Simulation summary

* Au3SbSe4 (#215): DFT-LDA calculated VBM–CBM gap 0.00 eV
* Cs2ThO3 (C2/m): HSE calculated VBM–CBM gap 4.38 eV
* Ba2Si3 (Cmcm): GAM calculated VBM–CBM gap 0.00 eV
* TlKCl4 (#88): sX-LDA calculated VBM–CBM gap 3.30 eV